Q: What does r²SCAN, of the electrons alone, at long wavelengths give for sodium lanthanum oxide (R-3m, No. 166)?
A: The refractive index (RI) is 1.892 and the optical birefringence is 0.235.